[MACE-MPA-0+D3(BJ) (machine-learned potential)] tetragonal AgH2N (P4_2/ncm, #138): unit cell volume (16 atoms) = 152.7 Å³, volume per atom = 9.546 Å³
[DFT (PBE)] HfO2 (P42/nmc): conventional cell volume (6 atoms) = 68.01 Å³
[r²SCAN+rVV10] trigonal Br9CaPb2Rb3 (P-3m1, #164): unit cell volume = 585.6 Å³, number of formula units Z = 1
[r2SCAN meta-GGA] cubic hafnium oxysulfide (P2_13, #198): volume of the conventional unit cell = 183.4 Å³, number of atoms in the cell = 12